{"formula": "Pb3S2Te", "sg": "C2/c", "xc": "HSE06", "volume of the unit cell [Å³]": 702.2, "number of formula units Z": 4}